DFT results

## Ac2H2TeS [P-3m1, #164]
r²SCAN results
energy above hull (E_hull): 7 meV atom⁻¹
energy of cohesion: 4.48 eV per atom
volumetric mass density: 7.45 g cm⁻³
spin-orbit-corrected formation energy per atom: -1.654 eV per atom